Simulation summary

When Se2S (P1) is calculated with r²SCAN (remark: signs depend on the cell's orientation), the second harmonic generation (SHG) coefficient d<sub>22</sub> is 20.6 pm/V, the second harmonic generation (SHG) coefficient d<sub>11</sub> is 6.51 pm/V, the second harmonic generation (SHG) coefficient d<sub>33</sub> is 3.47 pm/V, the second harmonic generation (SHG) coefficient d<sub>16</sub> is 3.00 pm/V, the second harmonic generation (SHG) coefficient d<sub>32</sub> is 2.53 pm/V and the second harmonic generation (SHG) coefficient d<sub>14</sub> is -1.87 pm/V.
When LaHfO<sub>2</sub>N (#24) is calculated with r²SCAN (remark: signs depend on the cell's orientation), the second harmonic generation (SHG) coefficient d<sub>14</sub> is -7.23 pm/V.
When alpha-CdP<sub>2</sub> is calculated with r²SCAN (remark: signs depend on the cell's orientation), the second harmonic generation (SHG) coefficient d<sub>33</sub> is -26.6 pm/V, the second harmonic generation (SHG) coefficient d<sub>32</sub> is -26.0 pm/V and the second harmonic generation (SHG) coefficient d<sub>31</sub> is 12.6 pm/V.
When Bi<sub>3</sub>W<sub>2</sub>SbO<sub>12</sub> (#1) is calculated with r²SCAN (remark: signs depend on the cell's orientation), the second harmonic generation (SHG) coefficient d<sub>22</sub> is 11.2 pm/V, the second harmonic generation (SHG) coefficient d<sub>16</sub> is 6.02 pm/V, the second harmonic generation (SHG) coefficient d<sub>23</sub> is 5.90 pm/V, the second harmonic generation (SHG) coefficient d<sub>11</sub> is -2.35 pm/V, the second harmonic generation (SHG) coefficient d<sub>33</sub> is -1.45 pm/V and the second harmonic generation (SHG) coefficient d<sub>13</sub> is -0.55 pm/V.
We ran r²SCAN on BaBeSiO<sub>4</sub> (#8) (remark: signs depend on the cell's orientation) and found that its second harmonic generation (SHG) coefficient d<sub>11</sub> is 1.74 pm/V, its second harmonic generation (SHG) coefficient d<sub>33</sub> is 1.32 pm/V, its second harmonic generation (SHG) coefficient d<sub>13</sub> is -1.26 pm/V, its second harmonic generation (SHG) coefficient d<sub>32</sub> is -0.75 pm/V, its second harmonic generation (SHG) coefficient d<sub>31</sub> is -0.50 pm/V and its second harmonic generation (SHG) coefficient d<sub>12</sub> is -0.23 pm/V.
We ran r²SCAN on CaCu<sub>2</sub>GeS<sub>4</sub> (#121) (remark: signs depend on the cell's orientation) and found that its second harmonic generation (SHG) coefficient d<sub>14</sub> is -18.6 pm/V.
We ran r²SCAN on YAB (YAl<sub>3</sub>(BO<sub>3</sub>)<sub>4</sub>) (remark: signs depend on the cell's orientation) and found that its second harmonic generation (SHG) coefficient d<sub>11</sub> is -1.85 pm/V.